First-principles data

At the MS1 level, Fe2Pd8Pt in C2/m shows a total magnetic moment of 9.65 μB/formula unit. According to r²SCAN+rVV10, KSbP2Se6 in P2_1 has a total spin moment per formula unit of 0.00 μB. At the r2SCAN level, TaTi4C4 in I4/m shows a net magnetic moment of 0.00 μB/formula unit. According to r²SCAN+rVV10, AlScP in Immm has a total spin moment of 0.00 μB/formula unit. According to r²SCANh, Sc7Sb9S24 in P1 has a magnetic moment of 0.00 μB/formula unit. At the r2SCAN level, Co3NiSn2 in P-3 (remark: the magnetic order is undecided) shows a magnetic moment of 4.88 μB per formula unit. According to r²SCAN+U+rVV10, Co(SCN)2 in C2/m has a magnetic moment of 0.00 μB per formula unit. At the PBE level, β-MnO2 in P42/mnm (remark: not the ground state) shows a total spin moment of 3.0 μB/formula unit. According to r2SCAN, NbTaAl2Na4O10 in Pm has a total magnetic moment per formula unit of 0.00 μB. At the HSE06 level, Al2ZnCuLiSe2S3 in C222_1 shows a net magnetic moment of 0.00 μB/formula unit. According to r2SCAN, Pb4Ta3Ti6C6Sb2 in C2/m has a net moment per formula unit of 0.00 μB. At the r²SCAN+rVV10 level, VMnLiF6 in P4_2nm shows a net moment per formula unit of 0.00 μB. At the HSE06 level, AgRbGeF6 in F-43m shows a net moment per formula unit of 0.00 μB. At the r²SCAN+U level, PbCu4Se4O12Br2 in C2/c shows a net moment m per formula unit of 0.00 Bohr magnetons. At the r2SCAN level, Zr5BrCl3 in P3m1 shows a net moment per formula unit of 0.00 μB. At the r2SCAN level, Be2Ir5Hf in P4/mmm shows a total magnetic moment of 0.00 μB/formula unit. According to r²SCAN+rVV10, monazite-type SrSeO4 has a total magnetic moment of 0.00 μB/formula unit. According to HSE06, ScY5N6 in C2/m has a magnetic moment per formula unit of 0.00 μB. According to HSE06, Ga3Fe5Ba4O16 in P1 has a net moment of 5.00 μB/formula unit. According to r2SCAN, CoPuC2 in Amm2 has a magnetic moment per formula unit of 0.00 μB. According to HSE06, Na6(SO4)2ClF in Fm-3m has a magnetic moment of 0.00 μB/formula unit. According to optB88-vdW, NiCo3 in P6_3/mmc has a total magnetic moment of 5.37 μB per formula unit. According to r2SCAN, Hg3Th in Fm-3m has a magnetic moment of 0.00 μB/formula unit. According to HSE06, PrAuSn in P63mc (remark: other calculations of this phase find no net moment) has a magnetic moment per formula unit of 2.02 μB. At the PBE level, Ti4ZrC5 in I4/m shows a total magnetization of 0.00 μB per formula unit. According to r2SCAN, MnTa4N5 in Cmcm has a total spin moment of 0.00 μB per formula unit. At the r2SCAN level, NiMoB2 in Pnma shows a magnetic moment of 0.00 μB/formula unit. At the BLYP level, Mn3B4 in Immm shows a magnetic moment per formula unit of 2.18 μB. At the r²SCAN+rVV10 level, 15R-ZnS shows a magnetic moment of 0.00 μB/formula unit. At the HSE06 level, AcNbO4 in I41/amd shows a net moment of 0.00 μB/formula unit. At the r2SCAN level, Al3PtU2 in P6_3/mmc shows a total spin moment per formula unit of 4.32 μB. At the r²SCANh level, ThNiSn in F-43m shows a total spin moment of 0.00 μB per formula unit.